First-principles data

EAM (force field) run on Pt₈Zr (I4/mmm, no. 139) finished: atomic volume = 16 Å³/atom